{"compound": "monoclinic Pa2N3F", "space_group": "C2/m, No. 12", "method": "r2SCAN meta-GGA", "number of electrons in occupied 6d states per Pa atom": 1.8, "normalized first moment of the occupied Pa 6d projected density of states about the VBM [eV]": -3.46, "number of electrons in occupied 5f states per Pa atom": 1.5, "normalized first moment of the occupied Pa 5f projected density of states about the VBM [eV]": -1.58, "number of electrons in occupied 2p states per N atom": 3.7, "normalized first moment of the occupied N 2p projected density of states about the VBM [eV]": -1.96}